With DFT (PBE), we obtain for orthorhombic Ba2GdInTe5 in #36 a cell volume of 1352 Å³ and a number of atoms in the cell of 36.
With MACE-MPA-0+D3(BJ) (machine-learned potential), we obtain for 12R-I2Pb in #166 a cell volume (hexagonal axes) of 764.0 Å³ and a number of formula units Z of 6.
Calculations on orthorhombic TiNiSi in Pnma with WC yield a cell volume of 154.6 Å³, a number of atoms in the cell of 12 and a volume per atom of 12.89 Å³.
With r2SCAN meta-GGA, we obtain for tetragonal Ag4S4Zr in #121 a cell volume of 416.9 Å³, a number of formula units Z of 2 and a volume per atom of 23.16 Å³.
With HSE06 hybrid DFT, we obtain for AgAlSTe in I212121 (remark: doubtful: two programs disagree under PBEsol) a cell volume of 413.4 Å³ and a number of formula units Z of 4.
Calculations on rhombohedral AsSb4Th5 in #166 with r2SCAN+rVV10 yield a cell volume (hexagonal axes) of 927.9 Å³, a number of atoms in the cell of 30 and a volume per atom of 30.93 Å³.
With DFT (PBEsol), we obtain for EuGa2Al2 in I4/mmm a cell volume of 194.3 Å³ and a number of atoms in the cell of 10.
Calculations on wurtzite TeZn in #186 with DFT (PBE) yield a cell volume (4 atoms) of 121.2 Å³ and a volume per atom of 30.31 Å³.
Calculations on monoclinic Au5Cu7 in #12 with r2SCAN-L yield a cell volume (Z = 2) of 346.3 Å³.
With r2SCAN meta-GGA, we obtain for cubic N4Ta3 in #220 a cell volume of 275.2 Å³, a number of formula units Z of 4 and a volume per atom of 9.830 Å³.
With HSE06 hybrid DFT, we obtain for tetragonal Nb7O32Si8Ti in #121 a cell volume (Z = 2) of 1009 Å³ and a volume per atom of 10.51 Å³.
Calculations on monoclinic CoFe2Mn3 in #8 with MACE-MPA-0 (machine-learned potential) yield a cell volume of 136.5 Å³ and a number of formula units Z of 2.
Calculations on tetragonal Bi2Br2OS in #115 with r2SCAN+D4 yield a cell volume (6 atoms) of 141.6 Å³.
Calculations on triclinic Cs4Fe5Ge4O24Si3 in #2 with r2SCAN+U yield a cell volume of 1386 Å³, a number of atoms in the cell of 80 and a volume per atom of 17.33 Å³.
Calculations on monoclinic Ba3MoO9Pu2 in #10 with r2SCAN meta-GGA yield a cell volume of 475.2 Å³ and a number of formula units Z of 2.
With DFT (PBEsol), we obtain for trigonal Ge3N4 in #159 a cell volume (28 atoms) of 348.3 Å³ and a volume per atom of 12.44 Å³.